We ran PET-OMAD-S (machine-learned potential) on GaB₂Sb₃ (No. 156) and found that its lowest zone-centre optic mode frequency (negative when imaginary) is 50.25 cm⁻¹, its average linear CTE at 300 K is 4.416 ppm/K, its overall Grueneisen parameter (T = 300 K) is 0.612, its isobaric heat capacity at 300 K is 126.18 J/(mol K) and its third-law entropy at 298.15 K is 165.84 J/(mol K).
When Sc2Cu6Al5 (Pm-3) is calculated with DFT-r2SCAN, the energy above hull (E_hull) is 0.0 meV per atom, the crystal binding energy relative to isolated atoms is 4.21 eV per atom, the electronic density of states at the Fermi level N(EF) is 0.34 per eV per atom, the bare Sommerfeld coefficient is 10.3 mJ/(mol K²) and the theoretical density is 5.42 g/cm³.